Calculations on a (001)-oriented SmPt2Si2 surface in P4/nmm, no. 129 (Sm-terminated, with Pt beneath and, on the other side, Si-terminated, with 2 Pt beneath) with r2SCAN yield an averaged surface energy E_surf of 1.73 J m-2 and a mean direction-averaged surface stress (tensile positive) of 0.2 N/m.
With r2SCAN, we obtain for a (111)-oriented YCuAgIn surface in F-43m, no. 216 (Ag-terminated, with In beneath and, on the other side, Y-terminated, with Cu beneath) an averaged surface energy E_surf of 1.26 J m-2 and a mean direction-averaged surface stress (tensile positive) of 2.8 N/m.
Calculations on a (100)-oriented PaPt5 surface in F-43m, no. 216 (Pt-terminated, with 2 Pt beneath and, on the other side, terminated by 2 Pt, with Pa beneath) with r2SCAN yield an averaged surface energy E_surf of 1.95 J m-2 and a mean direction-averaged surface stress (tensile positive) of 1.6 N/m.
With r2SCAN, we obtain for a (0001)-oriented Zr6CO surface in R32, no. 155 (O-terminated, with 3 Zr beneath and, on the other side, terminated by 3 Zr, with C, 3 Zr and C beneath) an averaged surface energy E_surf of 1.80 J m-2 and a mean direction-averaged surface stress (tensile positive) of 0.8 N/m.
With r2SCAN+rVV10, we obtain for a (132)-oriented MgCd2Se3 surface in Imm2, no. 44 (MgCd2Se3-terminated, with MgCd2Se3 beneath) an averaged surface energy E_surf of 0.53 J m-2 and a mean direction-averaged surface stress (tensile positive) of 0.2 N/m.
Calculations on a (001)-oriented ZrMnGe surface in Pnma, no. 62 (terminated by half a layer of Mn, with Mn beneath and, on the other side, terminated by half a layer of Mn, with Ge beneath) with r2SCAN yield an averaged surface energy E_surf of 1.98 J m-2 and a mean direction-averaged surface stress (tensile positive) of 1.2 N/m.
Calculations on a (100)-oriented Sc6Ir7Al16 surface in Fm-3m, no. 225 (terminated by 4 Al, with Sc beneath and, on the other side, terminated by 4 Al, with Sc4Ir3 beneath) with r2SCAN yield an averaged surface energy E_surf of 1.87 J m-2 and a mean direction-averaged surface stress (tensile positive) of 1.0 N/m.
With r2SCAN, we obtain for a (001)-oriented ScZr5N4 surface in C2/m, no. 12 (Zr-terminated, with N and Zr beneath and, on the other side, Zr-terminated, with Zr and N beneath) an averaged surface energy E_surf of 2.17 J m-2 and a mean direction-averaged surface stress (tensile positive) of 1.4 N/m.
Calculations on a (001)-oriented Co3Al2Si surface in P4/mmm, no. 123 (Co-terminated, with Si beneath and, on the other side, Al-terminated, with Co beneath) with r2SCAN yield an averaged surface energy E_surf of 2.59 J m-2 and a mean direction-averaged surface stress (tensile positive) of 1.3 N/m.
With r2SCAN, we obtain for a (110)-oriented Ca5Mg4Rh4 surface in I4/m, no. 87 (Ca-terminated, with Ca and Rh beneath and, on the other side, Ca-terminated, with Rh beneath) an averaged surface energy E_surf of 0.86 J m-2 and a mean direction-averaged surface stress (tensile positive) of 0.9 N/m.
With r2SCAN, we obtain for a (11-21)-oriented TaFeB surface in P-62m, no. 189 (terminated by 2 B, with 2 Ta beneath and, on the other side, FeB-terminated, with Ta beneath) an averaged surface energy E_surf of 3.28 J m-2 and a mean direction-averaged surface stress (tensile positive) of 2.7 N/m.
Calculations on a (100)-oriented Sr2Au3Ga4Si surface in P-4m2, no. 115 (SrAuGa2Si-terminated, with SrAu2Ga2 beneath and, on the other side, SrAu2Ga2-terminated, with SrAuGa2Si beneath) with r2SCAN yield an averaged surface energy E_surf of 0.83 J m-2 and a mean direction-averaged surface stress (tensile positive) of 1.3 N/m.